DFT results

Compound  Space group  Functional  Result
Ir3Te2  R32  r²SCAN  unit cell volume (hexagonal axes, 15 atoms) 301.4 Å³
Ta6Ru5Pt  Immm  r²SCAN  unit cell volume (Z = 2) 380.2 Å³; volume per atom 15.84 Å³
ZrCrB4  Cmmm  GGA-PBE  unit cell volume 217.0 Å³; number of atoms in the cell 24
Ti2Au3  C2/m  r²SCAN  unit cell volume (10 atoms) 169.1 Å³
InAl5P2Bi4  P1  MACE-MPA-0 (machine-learned potential)  unit cell volume 349.7 Å³; number of formula units Z 1
CsLiMgH4  R3m  r²SCAN  unit cell volume (hexagonal axes) 1263 Å³; number of atoms in the cell 84
MgP2W2O10  P1  PET-OMat-S (machine-learned potential)  unit cell volume 197.2 Å³; number of formula units Z 1; volume per atom 13.15 Å³
PtIn  P6_3/mmc  CHGNet 0.3.0 (machine-learned potential)  unit cell volume (4 atoms) 82.65 Å³
SrZn5  P6/mmm  GGA-PBEsol  unit cell volume (Z = 1) 106.5 Å³; volume per atom 17.75 Å³
CrAs2  P6_3/mmc  GGA-PBEsol  unit cell volume (Z = 2) 100.5 Å³
La6GdSe8  Fm-3m  GGA-PBEsol  unit cell volume (Z = 4) 1721 Å³
Li2CoF4  Cmmm  GGA-PBE  unit cell volume 154.7 Å³; number of formula units Z 2